Calculated properties

Q: What does HSE06 give for Cs2TaO3F in I4mm?
A: The calculated VBM–CBM gap is 3.7 eV.

Task: estimate the r²SCAN result for Zr6OsSb2 in P-62m.
Answer: calculated VBM–CBM gap 0.0 eV

Q: What does HSE06 give for ZrTi2N3I3 in Pmmn?
A: The calculated VBM–CBM gap is 1.1 eV.

Task: estimate the PBE result for LaRhS3 in Pnma.
Answer: calculated VBM–CBM gap 0.1 eV

Q: What does PBEsol give for Ta2NbN3 in P-6m2?
A: The calculated VBM–CBM gap is 0.0 eV.

Task: estimate the r²SCAN result for Li2YSn in Fm-3m.
Answer: calculated VBM–CBM gap 0.0 eV

Task: estimate the r2SCAN+D4 result for LiZrCl3 in P-6.
Answer: calculated VBM–CBM gap 0.4 eV

Task: estimate the HSE06 result for Ra2YInO5 in Ima2.
Answer: calculated VBM–CBM gap 3.1 eV

Q: What does GW (G₀W₀@r2SCAN) give for Mg2(CN2)Cl2 in P-3m1?
A: The calculated VBM–CBM gap is 6.7 eV.

Q: What does r²SCAN give for Rh2Te3 in R-3c?
A: The calculated VBM–CBM gap is 0.0 eV.

Task: estimate the HSE06 result for Na3As-type Li3P (+1.5% biaxial strain in (11-20), no Poisson relaxation).
Answer: calculated VBM–CBM gap 1.3 eV

Task: estimate the PBE result for cubic perovskite CsCdF3.
Answer: calculated VBM–CBM gap 3.2 eV

Task: estimate the PBE result for ordered Sc0.5Al0.5N in P4/nmm.
Answer: calculated VBM–CBM gap 0.3 eV

Task: estimate the r2SCAN+U result for Ba4CrO5 in P4/nmm.
Answer: calculated VBM–CBM gap 0.6 eV

Q: What does HSE06 give for Ba2BiScO6 in Fm-3m?
A: The calculated VBM–CBM gap is 3.7 eV.

Task: estimate the r²SCAN result for KTlSeO3 in P-3.
Answer: calculated VBM–CBM gap 2.9 eV

Q: What does TPSS give for B1 BaTe?
A: The calculated VBM–CBM gap is 1.7 eV.

Task: estimate the HSE06 result for InGaTe2 in I222 (+1% biaxial strain in the (010) plane).
Answer: calculated VBM–CBM gap 0.0 eV

Q: What does HSE06 give for NaBO2 in I-42d?
A: The calculated VBM–CBM gap is 8.1 eV.

Task: estimate the HSE06 result for SrGeTeO6 in P312.
Answer: calculated VBM–CBM gap 5.2 eV

Q: What does r2SCAN+rVV10 give for AlB5N3P3 in Amm2?
A: The calculated VBM–CBM gap is 0.8 eV.

Q: What does PBE give for SrHgO2 in R-3m?
A: The calculated VBM–CBM gap is 2.3 eV.

Task: estimate the r2SCANh result for Ba2S2O7 in Pm.
Answer: calculated VBM–CBM gap 5.0 eV

Q: What does SCAN give for PbSn2 in Fm-3m (lattice fixed to that of PtSn2)?
A: The calculated VBM–CBM gap is 0.0 eV.